Calculated properties

CaSiTeO6 (P-6c2, hexagonal)
functional: AM05
unit cell volume (Z = 2): 216.3 Å³

Cu3PSe4 (Pmn21)
functional: r2SCAN+D3
unit cell volume (16 atoms): 320.0 Å³
volume per atom: 20.00 Å³

C8O4Se2 (Pca2_1, orthorhombic)
functional: r2SCAN+D3(BJ)
unit cell volume (56 atoms): 840.2 Å³

LaRu3Si2 (P6/mmm)
functional: DFT (r2SCAN)
remark: doubtful: it relaxed to a cell whose proportions differ from the given one's by over 8%
unit cell volume: 100.2 Å³
number of atoms in the cell: 6

BaO2 (Immm)
functional: r2SCAN+D3(BJ)+SOC
unit cell volume: 108.6 Å³
number of atoms in the cell: 6

LaInSi2 (P-3m1)
functional: DFT (r2SCAN)
unit cell volume (8 atoms): 190.1 Å³
volume per atom: 23.77 Å³

C5H7F2N5 (Pnma)
functional: r2SCAN+D3(BJ)+SOC
unit cell volume (Z = 4): 669.9 Å³

Bi4TeS5 (P21/m)
functional: r2SCAN+rVV10
unit cell volume: 536.8 Å³
number of formula units Z: 2
volume per atom: 26.84 Å³

Ti2Sn (P63/mmc)
functional: AM05
unit cell volume (Z = 2): 106.2 Å³

HfTa2O7 (Pa-3)
functional: DFT (r2SCAN)
unit cell volume (Z = 4): 778.5 Å³

Hf2ZrNi (P4/mmm)
functional: DFT-LDA
unit cell volume (Z = 1): 71.54 Å³
volume per atom: 17.88 Å³

AlIn2Sb3 (Imm2)
functional: PET-OMAD-S (machine-learned potential)
unit cell volume (Z = 8): 1231 Å³

HfN (P6_3mc, hexagonal)
functional: RPBE
unit cell volume: 60.56 Å³
number of formula units Z: 2

HgPbS2 (P-6m2, hexagonal)
functional: rev-vdW-DF2
unit cell volume (Z = 2): 260.2 Å³
volume per atom: 32.52 Å³

MnGa (I4/mmm, tetragonal)
functional: DFT (r2SCAN)
unit cell volume: 126.5 Å³
number of atoms in the cell: 8

In3SbS4 (I-42d, tetragonal)
functional: r2SCAN+rVV10
unit cell volume: 3244 Å³
number of formula units Z: 16

Li2MgPb (P63/mmc)
functional: DFT (PBEsol)
unit cell volume: 176.9 Å³
number of formula units Z: 2

KMo3Te3 (P6_3/m, hexagonal)
functional: DFT (PBE)
unit cell volume (Z = 2): 387.2 Å³
volume per atom: 27.66 Å³

TiNbGaC (Pm, monoclinic)
functional: PET-MAD-S 1.6 (machine-learned potential)
unit cell volume (8 atoms): 111.5 Å³
volume per atom: 13.93 Å³

Cu3Al (Pmmn)
functional: DFT (r2SCAN)
unit cell volume: 96.32 Å³
number of formula units Z: 2
volume per atom: 12.04 Å³

GeSiC2 (P-6m2, hexagonal)
functional: PET-OMAD-S+D3(BJ) (machine-learned potential)
unit cell volume: 56.39 Å³
number of formula units Z: 1

3C-SiC (F-43m)
functional: SCAN
unit cell volume (Z = 4): 82.45 Å³
volume per atom: 10.31 Å³

NbRu4Al3 (P4/mmm)
functional: DFT (r2SCAN)
unit cell volume (Z = 1): 111.3 Å³

CoO (P1, triclinic)
functional: r2SCAN+U
unit cell volume: 193.8 Å³
number of atoms in the cell: 20
volume per atom: 9.690 Å³